## Pt2NbGe [Pmma]
r2SCAN meta-GGA results
CIE 1976 lightness: 79
CIELAB red-green coordinate a*: 4
CIELAB b* (+ yellow, − blue): 3
colour coordinate C* (CIELAB): 5